Computed values

| Crystal | Space group | System | Functional | Longest Cl bond length in the first coordination shell [angstrom] | out-of-plane strain ε_⊥ for the (001) orientation [%] |
|---|---|---|---|---|---|
| Pb2ZnO2Cl2 | C2/m | +1.5% biaxial strain in the (001) plane | r2SCAN+rVV10 | 2.681 | -1.560 |